Computed values

At the rSCAN level, alpha-quartz silicon dioxide (remark: doubtful: it includes the strain energy of another functional's geometry) shows a relative energy (rutile phase = 0) of -123.7 meV/atom. According to DFT-LDA, tetragonal germania (No. 141) (remark: doubtful: it includes the strain energy of another functional's geometry) has a relative energy (rutile phase = 0) of 90.12 meV/atom.